Simulation summary

With hybrid DFT (HSE06), we obtain for an In-for-Au substitution in AuBaGe (No. 198) (substituted fraction x = 1/8) a density of states N(E) averaged over approximately E$_F$ ± 0.4 eV of 0.396 states/eV per atom.
With DFT (r2SCAN), we obtain for Zr$_3$SiO (No. 63) a C$_{44}$ of 85.3 GPa, a C$_{55}$ of 115 GPa and a C$_{66}$ of 123 GPa.
Calculations on CuPd$_2$Ni$_2$ (No. 139) (double counting: fixed, bands: pbesol, kelvin: 600) with PBEsol+DMFT at 600 K with a fixed double counting yield a DMFT magnetic-ion character of the band-edge states (lesser of the two edge values, 0 if there is no gap or a broad band defines it) of 0.00 %.
With r2SCAN+U, we obtain for MoSb4O12 (I4/mmm) an E$_{hull}$ of 72 meV/atom, a theoretical density of 6.02 g/cm³ and a formation energy per atom including spin-orbit coupling of -1.555 eV per atom.
With DFT (r2SCAN), we obtain for molybdic anhydride (MoO$_3$) (No. 173) (biaxially strained by -2.4% in the (10$\bar{1}$0) plane) (remark: without LO-TO splitting) a maximum zone-center phonon frequency (no LO-TO splitting) of 993 1/cm. In experiments on unstrained MoO3 (Pnma), the highest zone-centre phonon is 996 cm⁻¹ (298 K, b_u Mo-O stretch, infrared).
With DFT (r2SCAN), we obtain for Sn$_4$Ag$_2$Ca$_5$ (No. 55) an incompressibility of 41 GPa.
With hybrid DFT (HSE06), we obtain for InSc$_2$Zn (No. 63) an incompressibility of 76 GPa.
Calculations on GaZn$_2$Rh$_4$Mg (No. 123) with DFT (r2SCAN) yield a CIE L* of 75, an a* of -1, a yellowness (b*) of -2 and a C* of 2.